Calculated properties

Task: estimate the DFT (PBEsol) result for hexagonal Nb2CSi (space group #187) (on the lattice of W2CSi).
Answer: density of states within about 0.2 eV of the Fermi energy 0.529 states/eV per atom, average band velocity magnitude at EF 2.953 10⁵ m/s, directionally averaged bare plasma frequency 3.520 eV, ωp (basal plane) 3.821 eV, c-axis Drude plasma frequency 2.821 eV and direction-averaged resistivity scaling figure of merit (ρ0λ) 14.54 10⁻¹⁶ Ω m²

Q: What does AM05 give for tetragonal AlCuAu2 (space group #119)?
A: The density of states within about 0.2 eV of the Fermi energy is 0.245 states/eV per atom.

Task: estimate the PBE+SOC result for PtTe (space group P-6m2) (on the lattice of ZrTe).
Answer: density of states within about 0.2 eV of the Fermi energy 0.619 states/eV per atom and average band velocity magnitude at EF 4.838 10⁵ m/s

Q: What does DFT (PBEsol) give for hexagonal SnTi2 (space group #194) (remark: doubtful)?
A: The density of states within about 0.2 eV of the Fermi energy is 0.617 states/eV per atom.

Task: estimate the PW91 result for tetragonal CuCo2Nb (space group #123) (on the lattice of NbCo2Al).
Answer: density of states within about 0.2 eV of the Fermi energy 1.364 states/eV per atom and average band velocity magnitude at EF 2.765 10⁵ m/s

Q: What does vdW-DF-C09 give for Cu3Au-type InPt3 (-1% biaxial strain in the (001) plane)?
A: The density of states within about 0.2 eV of the Fermi energy is 0.746 states/eV per atom, the average band velocity magnitude at EF is 3.949 10⁵ m/s, the elastic strain energy is 2.660 meV/atom and the mean in-plane stress σ∥ (positive = tensile) is -2.790 GPa.

Task: estimate the DFT (PBEsol) result for tetragonal AlNaSi (space group #129) (+1% biaxial strain in the (001) plane).
Answer: density of states within about 0.2 eV of the Fermi energy 0.139 states/eV per atom, directionally averaged bare plasma frequency 2.089 eV, ωp (basal plane) 2.539 eV, c-axis Drude plasma frequency 0.437 eV, direction-averaged resistivity scaling figure of merit (ρ0λ) 52.44 10⁻¹⁶ Ω m² and ρ0λ within the basal plane 36.13 10⁻¹⁶ Ω m²

Q: What does DFT (PBEsol) give for Pt2Si (space group I4/mmm) (-3% biaxial strain in the (001) plane)?
A: The density of states within about 0.2 eV of the Fermi energy is 0.242 states/eV per atom, the average band velocity magnitude at EF is 11.69 10⁵ m/s, the directionally averaged bare plasma frequency is 7.867 eV, the ωp (basal plane) is 6.845 eV, the c-axis Drude plasma frequency is 9.589 eV and the direction-averaged resistivity scaling figure of merit (ρ0λ) is 9.758 10⁻¹⁶ Ω m².

Q: What does DFT (PBEsol) give for cubic Zn3Hf (space group #225)?
A: The density of states within about 0.2 eV of the Fermi energy is 0.271 states/eV per atom, the average band velocity magnitude at EF is 5.778 10⁵ m/s, the Hill-averaged shear modulus GH is 32.76 GPa, the polycrystalline Young's modulus (Hill) is 89.58 GPa, the directionally averaged bare plasma frequency is 4.367 eV and the direction-averaged resistivity scaling figure of merit (ρ0λ) is 17.81 10⁻¹⁶ Ω m².

Task: estimate the DFT-LDA result for rock-salt indium monotelluride (at 3 GPa).
Answer: density of states within about 0.2 eV of the Fermi energy 0.411 states/eV per atom and average band velocity magnitude at EF 11.16 10⁵ m/s

Task: estimate the DFT (PBE) result for tetragonal Al5TaTi2 (space group #123).
Answer: density of states within about 0.2 eV of the Fermi energy 0.500 states/eV per atom

Q: What does r2SCAN meta-GGA give for AlB2-type TaB2 (space group P6/mmm) (-2.4% uniaxial strain along [11-20])?
A: The density of states within about 0.2 eV of the Fermi energy is 0.324 states/eV per atom, the average band velocity magnitude at EF is 8.999 10⁵ m/s, the directionally averaged bare plasma frequency is 9.420 eV, the direction-averaged resistivity scaling figure of merit (ρ0λ) is 5.714 10⁻¹⁶ Ω m², the elastic strain energy is 8.978 meV/atom and the σ_uniaxial (tensile > 0) is -13.40 GPa.

Q: What does PBE+rVV10L give for Cr3Si-type trimolybdenum silicide (remark: doubtful)?
A: The density of states within about 0.2 eV of the Fermi energy is 0.502 states/eV per atom.

Q: What does DFT (PBEsol) give for tetragonal Cu2PtNi (space group #139) (remark: doubtful)?
A: The density of states within about 0.2 eV of the Fermi energy is 1.056 states/eV per atom.

Q: What does DFT (PBEsol) give for SrPd2Si2 (space group I4/mmm)?
A: The density of states within about 0.2 eV of the Fermi energy is 0.561 states/eV per atom, the Hill-averaged shear modulus GH is 47.36 GPa, the polycrystalline Young's modulus (Hill) is 123.1 GPa, the elastic modulus C11 is 167.1 GPa, the elastic modulus C12 is 58.99 GPa and the elastic modulus C13 is 79.74 GPa.

Q: What does DFT (PBEsol) give for AuIn2 (space group Fm-3m)?
A: The density of states within about 0.2 eV of the Fermi energy is 0.339 states/eV per atom and the average band velocity magnitude at EF is 11.71 10⁵ m/s.

Task: estimate the WC result for B2 RuGa (space group Pm-3m).
Answer: density of states within about 0.2 eV of the Fermi energy 0.893 states/eV per atom, average band velocity magnitude at EF 4.805 10⁵ m/s, directionally averaged bare plasma frequency 7.547 eV and direction-averaged resistivity scaling figure of merit (ρ0λ) 5.689 10⁻¹⁶ Ω m²

Task: estimate the r2SCAN meta-GGA result for rock-salt ScAs (space group Fm-3m) (at 8 GPa).
Answer: density of states within about 0.2 eV of the Fermi energy 0.112 states/eV per atom, directionally averaged bare plasma frequency 3.021 eV and direction-averaged resistivity scaling figure of merit (ρ0λ) 42.42 10⁻¹⁶ Ω m²

Task: estimate the MS2 result for tetragonal CdPd (space group #123).
Answer: density of states within about 0.2 eV of the Fermi energy 0.251 states/eV per atom and average band velocity magnitude at EF 10.41 10⁵ m/s

Task: estimate the DFT-LDA result for hexagonal Nb2TaCN2 (space group #187).
Answer: density of states within about 0.2 eV of the Fermi energy 0.403 states/eV per atom

Q: What does DFT (PBE) give for tetragonal AlNaGe (space group #129)?
A: The density of states within about 0.2 eV of the Fermi energy is 0.142 states/eV per atom.

Task: estimate the r2SCAN meta-GGA result for hcp zinc (space group #194) (remark: doubtful: the average over energy may be far from the value at the Fermi level itself, and can even change the other way).
Answer: density of states within about 0.2 eV of the Fermi energy 0.189 states/eV per atom

Task: estimate the DFT-LDA result for tetragonal MgCuAs (space group #129).
Answer: density of states within about 0.2 eV of the Fermi energy 0.348 states/eV per atom

Task: estimate the DFT (PBEsol) result for TaZrC2 (space group P4/mmm).
Answer: density of states within about 0.2 eV of the Fermi energy 0.284 states/eV per atom, average band velocity magnitude at EF 7.520 10⁵ m/s, directionally averaged bare plasma frequency 6.364 eV, ωp (basal plane) 6.268 eV, c-axis Drude plasma frequency 6.551 eV and direction-averaged resistivity scaling figure of merit (ρ0λ) 9.806 10⁻¹⁶ Ω m²